Calculated properties

(11-2) BaSF surface (space group C2/m, no. 12), F-terminated, with BaS beneath by r2SCAN => ESS − EV (filled surface states) 0.36 eV, isotropic surface stress f (tensile positive) 0.7 N/m
TiTaMoIr (space group F-43m, no. 216) by r2SCAN => nearest-neighbour bond length d(Ta–Ir) 2.73 Å, nearest-neighbour bond length d(Ta–Mo) 2.73 Å, nearest-neighbour bond length d(Ti–Mo) 2.73 Å
RhPd2Pt (space group P4/mmm, no. 123) by r2SCAN => E_form 0.02 eV atom⁻¹
HfO2-Ta2O5-SiO2 glass (molar ratio 63.6:15.6:20.8) by r²SCAN+rVV10 (remark: a learned potential made the glass) => volumetric mass density 7.529 g/cm³, modulus of elasticity in tension 108 GPa, average cation coordination 5.60, mean bond distance 1.998 Å, formation energy per atom -3.36 eV atom⁻¹
C0.51H0.49 glass (ρ = 2.168 g/cm³) by r²SCAN+rVV10 (remark: a learned potential made the glass; the glass is under strong stress; this method failed its lab check; its conductivities tend to be low) => Allen-Feldman thermal conductivity at 100 K 0.383 W/m-K, Allen-Feldman thermal conductivity at 150 K 0.651 W/m-K, Allen-Feldman thermal conductivity at 200 K 0.887 W/m-K, Allen-Feldman thermal conductivity at 250 K 1.09 W/m-K, Allen-Feldman thermal conductivity at 400 K 1.52 W/m-K, Allen-Feldman thermal conductivity at 500 K 1.71 W/m-K
chalcopyrite silver indium sulfide, missing S atom by DD-RSH-CAM (remark: further charges may be stable) => E(2+/0) - E_VBM 0.92 eV, E_CBM - E(2+/0) 1.13 eV
Pd3Pt3Ga2 (space group Pmmm, no. 47) by r2SCAN => bare intraband plasma frequency ħω_p 4.55 eV, minimum unscreened plasma energy over polarizations 4.49 eV, lowest-energy plasmon 23.20 eV, αs (opaque sample) 39 %, luminous transmittance of a 10 nm thick film 13 %, spectral width of the indefinite-permittivity range 0.00 eV
PdSnS4 (space group C2/m, no. 12) by HSE06 => theoretical electronic band gap 1.13 eV
LiBrF6 (space group R-3m, no. 166) by SevenNet-l3i5 (machine-learned potential) => atomic volume 15.6 Å³/atom
BaPd2PtIn4 (space group R-3m, no. 166) by r2SCAN => average Bader charge of Ba 1.24 e, average Bader charge of Pd -0.73 e, average Bader charge of Pt -1.04 e, average Bader charge of In 0.32 e
Mg2Ni3O6 (space group C2, no. 5) by r²SCAN+U => theoretical electronic band gap 0.50 eV
CsCe2S4 (space group Pnma, no. 62) by r²SCAN+rVV10 => 5d-projected local density of states at the Fermi level per eV per cerium atom 0.010, 4f-projected local density of states at the Fermi level per eV per cerium atom 5.54, 3p-projected local density of states at the Fermi level per eV per sulfur atom 0.013
Tl4ZrTe4 (space group R-3) by r²SCAN+rVV10 => E_form -0.59 eV atom⁻¹
Hg3MoN4 (space group Pmn21, no. 31) by r2SCAN => lowest optical-branch frequency at the BZ center (negative for an imaginary mode) 14.35 1/cm
Si0.78La0.22O0.81N0.72 glass by r²SCAN+rVV10 (remark: a learned potential made the glass; this method failed its lab check; its conductivities tend to be low) => Allen-Feldman thermal conductivity at 600 K 1.00 W/m-K
Ga7AlSb8 (space group Cm, no. 8), Sn at the Ga position (site 5 of 7), 1-in-21 replacement by PBEsol (remark: doubtful) => energy of substitution 0.70 eV